Simulation summary

At the DFT-r2SCAN level, Ba2MgIn (space group Imm2) shows a convex hull distance ΔE_hull of 73 meV/atom, a cohesive energy of 2.35 eV atom⁻¹, a N(E_F) of 0.52 per eV per atom, a bare linear specific-heat coefficient γ_b of 4.92 mJ/(mol K²) and a crystallographic density D_x of 4.41 g cm⁻³.
At the r2SCAN+rVV10 level, Y8Ge3TeSe4 (space group R-3m) shows a convex hull distance ΔE_hull of 26 meV/atom, a cohesive energy of 5.48 eV atom⁻¹, a N(E_F) of 0.22 per eV per atom, a bare linear specific-heat coefficient γ_b of 8.3 mJ/(mol K²), a crystallographic density D_x of 5.66 g cm⁻³ and a ΔE_f with SOC of -1.714 eV atom⁻¹.
At the DFT-r2SCAN level, Y3Mn2C6 (space group P63/m) shows a convex hull distance ΔE_hull of 15 meV/atom, a cohesive energy of 6.22 eV atom⁻¹, a N(E_F) of 0.19 per eV per atom, a bare linear specific-heat coefficient γ_b of 5.1 mJ/(mol K²) and a crystallographic density D_x of 5.26 g cm⁻³.
At the DFT-r2SCAN level, Ta13Nb3 (space group Amm2) shows a convex hull distance ΔE_hull of 10 meV/atom, a cohesive energy of 7.67 eV atom⁻¹, a N(E_F) of 1.28 per eV per atom, a bare linear specific-heat coefficient γ_b of 48.3 mJ/(mol K²), a crystallographic density D_x of 15.15 g cm⁻³ and a ΔE_f with SOC of -0.001 eV atom⁻¹.
At the DFT-r2SCAN level, YMg2Ni9 (space group R-3m) shows a convex hull distance ΔE_hull of 0.0 meV/atom, a cohesive energy of 4.35 eV atom⁻¹, a N(E_F) of 0.66 per eV per atom, a bare linear specific-heat coefficient γ_b of 18.8 mJ/(mol K²) and a crystallographic density D_x of 7.08 g cm⁻³.
According to DFT-r2SCAN, Ca2LaAg2Al7 (space group R-3m) has a convex hull distance ΔE_hull of 7 meV/atom, a cohesive energy of 3.64 eV atom⁻¹, a N(E_F) of 0.39 per eV per atom, a bare linear specific-heat coefficient γ_b of 10.9 mJ/(mol K²) and a crystallographic density D_x of 4.21 g cm⁻³.
According to DFT-r2SCAN, Sc8Ti (space group I4/mmm) has a convex hull distance ΔE_hull of 104 meV/atom, a cohesive energy of 4.00 eV atom⁻¹, a N(E_F) of 1.05 per eV per atom, a bare linear specific-heat coefficient γ_b of 22.23 mJ/(mol K²) and a crystallographic density D_x of 3.10 g cm⁻³.
According to DFT-r2SCAN, Ti4MoBi2 (space group I4/mcm) has a convex hull distance ΔE_hull of 74 meV/atom, a cohesive energy of 4.29 eV atom⁻¹, a N(E_F) of 0.64 per eV per atom, a bare linear specific-heat coefficient γ_b of 10.57 mJ/(mol K²), a crystallographic density D_x of 8.01 g cm⁻³ and a ΔE_f with SOC of -0.133 eV atom⁻¹.
At the DFT-r2SCAN level, BaCa4Ag2 (space group P21/m) shows a convex hull distance ΔE_hull of 47 meV/atom, a cohesive energy of 2.45 eV atom⁻¹, a N(E_F) of 0.85 per eV per atom, a bare linear specific-heat coefficient γ_b of 14.07 mJ/(mol K²) and a crystallographic density D_x of 3.41 g cm⁻³.
According to DFT-r2SCAN, La2CoZnIn (space group P4/mmm) has a convex hull distance ΔE_hull of 147 meV/atom, a cohesive energy of 3.55 eV atom⁻¹, a N(E_F) of 0.66 per eV per atom, a bare linear specific-heat coefficient γ_b of 7.75 mJ/(mol K²) and a crystallographic density D_x of 6.71 g cm⁻³.
At the DFT-r2SCAN level, PtZnBi (space group F-43m) shows a convex hull distance ΔE_hull of 133 meV/atom, a cohesive energy of 3.43 eV atom⁻¹, a N(E_F) of 0.32 per eV per atom, a bare linear specific-heat coefficient γ_b of 2.25 mJ/(mol K²), a crystallographic density D_x of 12.15 g cm⁻³ and a ΔE_f with SOC of -0.214 eV atom⁻¹.
At the DFT-r2SCAN level, Zr3Ti2Au3 (space group P63/mcm) shows a convex hull distance ΔE_hull of 12 meV/atom, a cohesive energy of 5.07 eV atom⁻¹, a N(E_F) of 0.69 per eV per atom, a bare linear specific-heat coefficient γ_b of 12.96 mJ/(mol K²), a crystallographic density D_x of 10.35 g cm⁻³ and a ΔE_f with SOC of -0.530 eV atom⁻¹.
At the r2SCAN+rVV10 level, AcPuSe2 (space group R-3m) shows a convex hull distance ΔE_hull of 13 meV/atom, a cohesive energy of 5.26 eV atom⁻¹, a N(E_F) of 0.78 per eV per atom, a bare linear specific-heat coefficient γ_b of 7.36 mJ/(mol K²), a crystallographic density D_x of 9.19 g cm⁻³ and a ΔE_f with SOC of -1.981 eV atom⁻¹.
At the DFT-r2SCAN level, Zr3Fe5Co3Al (space group R3m) shows a convex hull distance ΔE_hull of 84 meV/atom, a cohesive energy of 5.07 eV atom⁻¹, a N(E_F) of 0.68 per eV per atom, a bare linear specific-heat coefficient γ_b of 19.3 mJ/(mol K²) and a crystallographic density D_x of 7.47 g cm⁻³.
At the DFT-r2SCAN level, Sr2Ag7 (space group Cmcm) shows a convex hull distance ΔE_hull of 20 meV/atom, a cohesive energy of 2.83 eV atom⁻¹, a N(E_F) of 0.35 per eV per atom, a bare linear specific-heat coefficient γ_b of 7.47 mJ/(mol K²) and a crystallographic density D_x of 7.85 g cm⁻³.
According to DFT-r2SCAN, La2Cu3Ga (space group Imm2) has a convex hull distance ΔE_hull of 40 meV/atom, a cohesive energy of 4.04 eV atom⁻¹, a N(E_F) of 0.76 per eV per atom, a bare linear specific-heat coefficient γ_b of 10.74 mJ/(mol K²) and a crystallographic density D_x of 6.87 g cm⁻³.